Simulation summary

r²SCAN predicts that tetragonal AgGa5Bi (P4/mmm, No. 123) has an interband ε2 at 0.5 eV of 125, an interband ε2 at 0.75 eV of 104, an interband ε2 at 1 eV of 70, an interband ε2 at 1.25 eV of 53, an interband ε2 at 1.5 eV of 39 and an interband ε2 at 2 eV of 21.
r²SCAN gives Y2RhPd3Ga4 (P-4m2) an interband ε2 at 0.5 eV of 90, an interband ε2 at 0.75 eV of 45, an interband ε2 at 1 eV of 31, an interband ε2 at 1.25 eV of 22, an interband ε2 at 1.5 eV of 18 and an interband ε2 at 2 eV of 11.
r²SCAN predicts that tetragonal CrCo5Ga4 (P4/mmm, No. 123) has an interband ε2 at 3 eV of 17 and an interband ε2 at 5 eV of 9.8.
r²SCAN predicts that tetragonal Sr2Cu6Ge2P3 (I4/mmm, No. 139) has an interband ε2 at 3 eV of 10 and an interband ε2 at 5 eV of 8.4.
r²SCAN gives tetragonal Zr5Zn4Al (P4/mmm, No. 123) an interband ε2 at 0.5 eV of 49, an interband ε2 at 0.75 eV of 31, an interband ε2 at 1 eV of 28, an interband ε2 at 1.25 eV of 27, an interband ε2 at 1.5 eV of 28 and an interband ε2 at 2 eV of 26.
r²SCAN predicts that CuSc6Se5 (C2/m) has an interband ε2 at 0.5 eV of 31, an interband ε2 at 0.75 eV of 29, an interband ε2 at 1 eV of 25, an interband ε2 at 1.25 eV of 18, an interband ε2 at 1.5 eV of 13 and an interband ε2 at 2 eV of 7.3.
r²SCAN gives orthorhombic Au3Zn13 (Amm2, No. 38) an interband ε2 at 3 eV of 6.9 and an interband ε2 at 5 eV of 3.1.
r²SCAN gives orthorhombic LuNiGa4 (Cmcm, No. 63) an interband ε2 at 3 eV of 18 and an interband ε2 at 5 eV of 7.9.
r²SCAN predicts that tetragonal ScAu2Zn4 (P4_2/mnm, No. 136) has an interband ε2 at 3 eV of 16 and an interband ε2 at 5 eV of 5.2.
r²SCAN gives hexagonal ordered NiIn0.5Ga0.5 (P6_3/mmc, No. 194) an interband ε2 at 0.5 eV of 46, an interband ε2 at 0.75 eV of 13, an interband ε2 at 1 eV of 7.9, an interband ε2 at 1.25 eV of 16, an interband ε2 at 1.5 eV of 12 and an interband ε2 at 2 eV of 14.
r²SCAN+rVV10 gives rhombohedral IrBi4 (R-3m, No. 166) an interband ε2 at 3 eV of 19 and an interband ε2 at 5 eV of 10.
r²SCAN gives SrZrP2 (R3m) an interband ε2 at 0.5 eV of 0.55, an interband ε2 at 0.75 eV of 5.9, an interband ε2 at 1 eV of 12, an interband ε2 at 1.25 eV of 21, an interband ε2 at 1.5 eV of 19 and an interband ε2 at 2 eV of 8.9.
r²SCAN gives SrPd2Pt (R-3m) an interband ε2 at 0.5 eV of 46, an interband ε2 at 0.75 eV of 43, an interband ε2 at 1 eV of 46, an interband ε2 at 1.25 eV of 40, an interband ε2 at 1.5 eV of 26 and an interband ε2 at 2 eV of 20.
r²SCAN gives tetragonal Pd6ZnIn (P4/mmm, No. 123) an interband ε2 at 3 eV of 9.5 and an interband ε2 at 5 eV of 5.3.
r²SCAN+rVV10 predicts that trigonal Fr3Sn2Br9 (P-3m1, No. 164) has an interband ε2 at 0.5 eV of 13, an interband ε2 at 0.75 eV of 9.7, an interband ε2 at 1 eV of 2.5, an interband ε2 at 1.25 eV of 1.4, an interband ε2 at 1.5 eV of 1.2 and an interband ε2 at 2 eV of 0.39.
r²SCAN predicts that tetragonal SrRhGe2Si (I4mm, No. 107) has an interband ε2 at 0.5 eV of 49, an interband ε2 at 0.75 eV of 57, an interband ε2 at 1 eV of 44, an interband ε2 at 1.25 eV of 49, an interband ε2 at 1.5 eV of 28 and an interband ε2 at 2 eV of 12.